## Sb2SiO5 (P21, monoclinic)
r2SCAN+rVV10 results
hole self-trapping energy: 0.44 eV
separation between the STH level and the top of the valence band: 1.48 eV